DFT results

Q: What does r2SCAN give for AlInPSb in Pmm2, no. 25?
A: The longest distance from Al to its first shell of neighbours is 2.640 Å.

Task: estimate the HSE06 result for In2GaAlP3Sb in Cm (ε_biax = +2% in the (001) plane).
Answer: longest distance from Al to its first shell of neighbours 2.625 Å and strain normal to the (001) plane -1.997 %